Compound, Symmetry, Functional, Remark, Result
tetragonal LiFeI4, #82, PBEsol+SOC, -, magnetic moment 0.00 μB per formula unit
trigonal Ti2Os, #164, r²SCAN-L, -, magnetic moment 1.19 μB/formula unit
orthorhombic K3BaMgSn, #63, r2SCAN, -, total magnetic moment 0.00 μB/formula unit
tetragonal FeRu3Zn2Ge2, #107, LDA, another spin order may be lower, total magnetic moment 2.27 μB per formula unit